DFT results

Formula; Symmetry; Method; Remark; Result
monoclinic SrMnP2O7; P2_1/c; r2SCAN+U; -; "constant-volume heat capacity (Cv, 50 K) 34 J/(mol K); constant-volume heat capacity (Cv, 100 K) 85 J/(mol K); constant-volume heat capacity (Cv, 200 K) 146 J/(mol K); constant-volume heat capacity (Cv, 298 K) 184 J/(mol K); constant-volume heat capacity (Cv, 600 K) 239 J/(mol K); constant-volume heat capacity (Cv, 1000 K) 260 J/(mol K)"
Sr4SbPO; I4mm; r2SCAN+rVV10; -; "constant-volume heat capacity (Cv, 50 K) 69.3 J/(mol K); constant-volume heat capacity (Cv, 100 K) 121.1 J/(mol K); constant-volume heat capacity (Cv, 200 K) 154.7 J/(mol K); constant-volume heat capacity (Cv, 298 K) 164.5 J/(mol K); constant-volume heat capacity (Cv, 600 K) 172.2 J/(mol K); constant-volume heat capacity (Cv, 1000 K) 173.6 J/(mol K)"
Ti5Ta5Mo2; C2/m; DFT (r2SCAN); -; "energy above the hull (EAH) 68 meV atom⁻¹; atomisation energy per atom 6.22 eV atom⁻¹; electronic density of states at the Fermi level N(EF) 1.19 per eV per atom; γ_bare 33.6 mJ/(mol K²); density 10.79 g cm⁻³; formation energy per atom including spin-orbit coupling -0.018 eV atom⁻¹"
hexagonal VS2; P6_3mc; r2SCAN+rVV10; -; "energy above the hull (EAH) 30 meV atom⁻¹; atomisation energy per atom 4.73 eV atom⁻¹; electronic density of states at the Fermi level N(EF) 0.13 per eV per atom; γ_bare 0.93 mJ/(mol K²); density 3.57 g cm⁻³"
amorphous Hf92Ge8 oxide; -; r2SCAN+rVV10; a learned potential made the glass; "vibrational contribution to the entropy at 300 K 2.42 k_B per atom; vibrational zero-point energy 68.5 meV atom⁻¹"
NaY(CO3)F2; Pnma; DFT (r2SCAN); -; "phonon entropy at 50 K 12.8 J/(mol K); phonon entropy at 100 K 47.2 J/(mol K); phonon entropy at 200 K 116.0 J/(mol K); phonon entropy at 298 K 170.4 J/(mol K); phonon entropy at 600 K 283.2 J/(mol K); phonon entropy at 1000 K 376.8 J/(mol K)"
NiIrCuSn; F-43m; DFT (r2SCAN); -; "energy above the hull (EAH) 84 meV atom⁻¹; atomisation energy per atom 4.79 eV atom⁻¹; electronic density of states at the Fermi level N(EF) 0.56 per eV per atom; γ_bare 5.28 mJ/(mol K²); density 12.75 g cm⁻³; formation energy per atom including spin-orbit coupling -0.043 eV atom⁻¹"
Al3P2As; Imm2; PET-OMAD-S (machine-learned potential); -; "lowest optical-branch frequency at the BZ center (negative for an imaginary mode) 102.0 1/cm; isotropically averaged linear thermal expansion coefficient (TEC) at 300 K 3.054 ppm/K; Grüneisen parameter at 300 K 0.429; constant-pressure heat capacity at 300 K 127.44 J/(mol K); absolute entropy at 298.15 K 143.04 J/(mol K)"